Computed values

r²SCAN+rVV10 run on ordered ZnTe₀.₅Se₀.₅ (I4̄2d) finished: bulk modulus = 59 GPa
r2SCAN run on La₂CuAg (Amm2) finished: bulk modulus = 50 GPa
r²SCAN+U run on ZnAl₂O₄ spinel finished: bulk modulus = 213 GPa; vs measured: bulk modulus 201.7 GPa (gahnite, powder, isothermal, third-order Birch-Murnaghan, unusually high K' = 7.62)
r2SCAN run on AgMn(SeO₄)₂ (P1̄) finished: bulk modulus = 38 GPa